perovskite calcium manganite (Pnma, orthorhombic) (evaluated at temperature T = 300 K) was studied in r²SCAN+U, where its median free path of the heat carriers equals 41 nm, its v_median of heat-carrying phonons equals 4.3 km s⁻¹ and its median τph (heat carriers) equals 7.8 ps. Within r²SCAN+DMFT at 600 K with a fixed double counting, paramagnetic, DyTi2Ir2 (I4/mmm) (remark: 4f levels left out; 4f moments left out) is found to have an Eg (DMFT, paramagnetic) of 0.0 eV, a mass enhancement m*/m from DFT+DMFT of 1.08, a Sommerfeld parameter γ per f.u. in dynamical mean-field theory (DMFT) of 12.1 mJ/(mol K²), an instantaneous local moment from dynamical mean-field theory of 1.556 μB and a long-time local moment from DMFT of 0.12 μB. PtPdAgGa (P4mm, tetragonal) (at the lattice parameters of PtPdAgAl) was studied in DFT (PBEsol), where its DOS near EF (about ±0.2 eV) equals 0.259 states/eV per atom, its avg. Fermi velocity vF equals 9.364 10⁵ m/s, its directionally averaged bare plasma frequency equals 6.752 eV, its in-plane Drude plasma frequency equals 6.257 eV, its free-carrier plasma energy in the c direction equals 7.647 eV and its orientationally averaged ρλ figure of merit equals 11.41 10⁻¹⁶ Ω m². Within r²SCAN+rVV10, Ag₃OsBr₆Cl₂ (C2/m, monoclinic) is found to have a Vzz at the Cl nucleus of -12.0 ×10²¹ V/m², a chlorine electric field gradient (EFG) asymmetry parameter of 0.73, a Cl quadrupolar coupling constant CQ (absolute value) of 23.7 MHz and a highest Cl NQR frequency of 12.8 MHz. Within r²SCAN and r²SCAN+rVV10, CrZr₆I₁₂ (R-3, rhombohedral) is found to have a static dielectric constant κ of 9.1. The (321) surface of Ca2YIr4Ge4 (I-42m) was studied in r2SCAN meta-GGA, where its surface energy σ equals 1.45 J/m^2. Within r²SCAN0, Y₈Sc₇SbO₂₄ (P-1, triclinic) is found to have a calculated Eg of 4.30 eV. CuGaSn₂O₆ (R3, rhombohedral) was studied in r2SCAN meta-GGA, where its softest optical mode frequency at q = 0 (negative if unstable) equals 90.53 1/cm. ScZr₃Sn₂ (P-4m2, tetragonal) was studied in r2SCAN meta-GGA, where its net magnetization equals 0.00 μ_B/atom. TiRhPt₄ (C2/m, monoclinic) was studied in r2SCAN meta-GGA, where its total DOS at the Fermi energy calculated with SOC equals 0.79 per eV per atom and its E_coh (SOC) equals 5.67 eV atom⁻¹. Mg₂ZnO₃ (Cc, monoclinic) was studied in r2SCAN meta-GGA, where its second-order elastic constant C46 equals -27.5 GPa. Within r2SCAN meta-GGA, K2Ta4O11 (R-3c) (remark: without LO-TO splitting) is found to have a highest-frequency Γ mode without LO–TO splitting of 900 1/cm.